DFT results

When Y2AgGe (space group Amm2) is calculated with r²SCAN, the average interband ε₂ between 800 and 2500 nm is 23.
We ran r²SCAN on HfNi3 (space group R-3m) and found that its average interband ε₂ between 800 and 2500 nm is 29.
When La2MgGa4Al3 (space group P-4m2) is calculated with r²SCAN, the average interband ε₂ between 800 and 2500 nm is 41.
We ran r2SCAN+rVV10 on Ba5P9 (space group Fdd2) and found that its average interband ε₂ between 800 and 2500 nm is 3.0.
When Sc3IrGa3Sn2 (space group P-62m) is calculated with r²SCAN, the average interband ε₂ between 800 and 2500 nm is 14.
When CaVNiP2 (space group I-4m2) is calculated with r²SCAN, the average interband ε₂ between 800 and 2500 nm is 17.
When YAu2Ge2 (space group I4/mmm) is calculated with r²SCAN, the average interband ε₂ between 800 and 2500 nm is 29.
We ran r²SCAN on CoZnGe (space group P4/nmm) and found that its average interband ε₂ between 800 and 2500 nm is 20.
We ran r²SCAN on Zr2Rh5Ga (space group Pbam) and found that its average interband ε₂ between 800 and 2500 nm is 30.
When Ba4IrSe (space group C2/m) is calculated with r2SCAN+rVV10, the average interband ε₂ between 800 and 2500 nm is 11.
We ran r²SCAN on Sc6Ru5Ag (space group Immm) and found that its average interband ε₂ between 800 and 2500 nm is 25.
When PrBi (space group P4/mmm) is calculated with r2SCAN+rVV10, the average interband ε₂ between 800 and 2500 nm is 26.
We ran r²SCAN on LaNiSb (space group P63mc) and found that its average interband ε₂ between 800 and 2500 nm is 20.
When KTa2Te4 (space group C2/m) is calculated with r2SCAN+rVV10, the average interband ε₂ between 800 and 2500 nm is 10.
When V4Ge2C (space group Pbam) is calculated with r²SCAN, the average interband ε₂ between 800 and 2500 nm is 36.
We ran r²SCAN on TaRhPt2 (space group P4/mmm) and found that its average interband ε₂ between 800 and 2500 nm is 32.
When Ag3SnTe3 (space group R-3) is calculated with r2SCAN+rVV10, the average interband ε₂ between 800 and 2500 nm is 15.
When La2InSn2 (space group P4/mbm) is calculated with r²SCAN, the average interband ε₂ between 800 and 2500 nm is 31.
When Sc2W2C3 (space group C2/m) is calculated with r²SCAN, the average interband ε₂ between 800 and 2500 nm is 33.
We ran r²SCAN on La2PdGa12 (space group P4/nbm) and found that its average interband ε₂ between 800 and 2500 nm is 47.
When PtCu2Au (space group Cmmm) is calculated with r²SCAN, the average interband ε₂ between 800 and 2500 nm is 28.
We ran r²SCAN on LaRhIrGa2 (space group I-4m2) and found that its average interband ε₂ between 800 and 2500 nm is 24.
When ZrNiAl3 (space group P21/m) is calculated with r²SCAN, the average interband ε₂ between 800 and 2500 nm is 29.
When YIr2P (space group I41/amd) is calculated with r²SCAN, the average interband ε₂ between 800 and 2500 nm is 25.
When Sc4Ru3Rh (space group I4/mmm) is calculated with r²SCAN, the average interband ε₂ between 800 and 2500 nm is 12.
When Nb4MoIr5 (space group P4/mmm) is calculated with r²SCAN, the average interband ε₂ between 800 and 2500 nm is 20.
When Ba2Au7Sn (space group P-4m2) is calculated with r²SCAN, the average interband ε₂ between 800 and 2500 nm is 36.
We ran r²SCAN on TiNbVZn (space group P4mm) and found that its average interband ε₂ between 800 and 2500 nm is 45.
When TmPd2Ge (space group Pnma) is calculated with r²SCAN, the average interband ε₂ between 800 and 2500 nm is 30.
We ran r²SCAN on La2NiPdZn4 (space group Amm2) and found that its average interband ε₂ between 800 and 2500 nm is 32.
We ran r²SCAN on ScTi2Pt9 (space group P4/mmm) and found that its average interband ε₂ between 800 and 2500 nm is 31.
We ran r²SCAN on La2YSi2 (space group P4/mbm) and found that its average interband ε₂ between 800 and 2500 nm is 26.